* Mg6ZnIn2 (P-62m): DFT-LDA volume of the conventional unit cell 184.1 Å³, number of atoms in the cell 9
* rocksalt titanium monoxide: r2SCAN meta-GGA unit cell volume (8 atoms) 79.12 Å³
* Nb3Zn (Pm-3m): r2SCAN meta-GGA unit cell volume (4 atoms) 68.00 Å³, volume per atom 17.00 Å³
* K2SnAs2 (Ibam): r2SCAN meta-GGA cell volume 679.3 Å³, number of atoms in the cell 20